Simulation summary

r2SCAN+rVV10 predicts that WN(10-10) (P-6m2) on AlInN2(010) (Pmc21) [wurtzite (10-10)] has a shortest interfacial contact distance of 1.83 angstrom and an interfacial dipole energy of 1.48 eV.